compound; symmetry; method; remark; result
rhombohedral ordered Mg0.5Hg0.5F3; R-3; r2SCAN meta-GGA; -; "mh (∥ ab) 21 m_e; mh* along c 10 m_e"
tetragonal TiPd8; I4/mmm; r2SCAN meta-GGA; -; "absorption cross section per unit volume of a small sphere in water from 400 to 700 nm 10 μm²/μm³; absorption cross section per unit volume of a small sphere in water from 700 to 1350 nm 3.6 μm²/μm³"
AgNbO3–CaHfO3 heterointerface, strained to SrTiO3 (001); -; a dielectric-dependent hybrid with spin–orbit coupling; this method failed a lab check: barrier for electrons; conduction band lineup (second layer measured from the first layer) 3.30 eV
rhombohedral Al8C3N4; R-3m; r2SCAN meta-GGA; -; highest phonon energy ħω_max 110 meV